- Mg2CuAu9 (P4/mmm): r2SCAN average QTAIM atomic volume of Mg 5.6 Å^3, average QTAIM atomic volume of Cu 11.7 Å^3, average QTAIM atomic volume of Au 20.0 Å^3
- Sr2PdGa5 (Cmcm): r2SCAN average QTAIM atomic volume of Sr 18.8 Å^3, average QTAIM atomic volume of Pd 28.6 Å^3, average QTAIM atomic volume of Ga 21.6 Å^3